Formula; Symmetry; Theory; Incompressibility [GPa]
PbCu3Te2Se2; Fmm2; SevenNet-l3i5 (machine-learned potential); 46